compound  space group  system  theory  result
NaBiSe2  I41/amd  -  r2SCAN+rVV10  energy of formation -0.82 eV/atom
InGaAlAs₃  P3m1  uniaxial [112̄0] strain of +1.5%, laterally clamped  SevenNet-0 (machine-learned potential)  lowest optical phonon at the zone centre (negative if imaginary) 43.88 cm⁻¹